Simulation summary

[r2SCAN+rVV10] BaMgO2 (space group P3121): shear elastic modulus = 43 GPa, Young's modulus = 111 GPa
[r²SCAN] MoSi2-type Au2Al (space group I4/mmm): dip position in the reflection spectrum = 520 nm, reflectance at the local minimum of the reflection spectrum = 56 %
[r²SCAN] YbCo2Ga2 (space group I4/mmm, #139), -1% biaxial strain in the (001) plane: strain energy = 1.181 meV per atom, average in-plane normal stress (+ tensile, − compressive) = -1.127 GPa
[r²SCAN] MgNi6ZnN2 (space group Fm-3m): unscreened Drude ħω_p = 3.52 eV, first (lowest) plasmon energy = 13.11 eV, −ε′/ε″ (633 nm) = 0.03, percentage of solar radiation absorbed by an opaque slab = 52 %, luminous transmittance T_lum for a 10 nm thin film = 45 %, mean imaginary dielectric constant ε₂ due to interband transitions at wavelengths of 800 to 2500 nm = 17
[r2SCAN+U] Ti4VO8 (space group P1, #1): compression modulus = 111 GPa
[r2SCAN+rVV10] amorphous GeTeSe (atomic ratio Ge:Te:Se = 40:42:18) (remark: a learned potential made the glass): ρ = 5.152 g/cc, Young's modulus = 23.0 GPa, mean coordination number ⟨r⟩ = 2.82, average bond distance = 2.602 Å, formation energy relative to the pure elements = -0.00867 eV atom⁻¹
[HSEsol+SOC] chalcopyrite lithium thioindate: calculated VBM–CBM gap = 3.26 eV [experiment: LiInS2 (orthorhombic, Pna21): band gap 3.57 eV]
[r²SCAN] potassium perruthenate (space group I41/a, #88): separation of the two highest valence bands in the VBM spin channel = 2.33 eV